r2SCAN+rVV10 predicts that glassy tin gallium oxide (Ga/(Sn+Ga) = 0.29) (remark: a learned potential made the glass; this method failed its lab check; its conductivities tend to be low) has a k_AF (T = 300 K) of 0.820 W/m-K and a thermal diffusivity coefficient at 300 K of 0.331 mm²/s.
r2SCAN+rVV10 gives glassy indium germanium oxide (In0.87Ge0.13O1.565) (remark: a learned potential made the glass; this method failed its lab check; its conductivities tend to be low) a k_AF (T = 300 K) of 0.759 W/m-K and a thermal diffusivity coefficient at 300 K of 0.312 mm²/s.
r2SCAN+rVV10 gives amorphous Al93Hf7 oxide (remark: a learned potential made the glass; this method failed its lab check; its conductivities tend to be low) a k_AF (T = 300 K) of 1.36 W/m-K and a thermal diffusivity coefficient at 300 K of 0.546 mm²/s.
r2SCAN+rVV10 predicts that glassy IGTO (Ga:In:Sn = 48:28:24) (remark: a learned potential made the glass; this method failed its lab check; its conductivities tend to be low) has a k_AF (T = 300 K) of 0.840 W/m-K and a thermal diffusivity coefficient at 300 K of 0.328 mm²/s.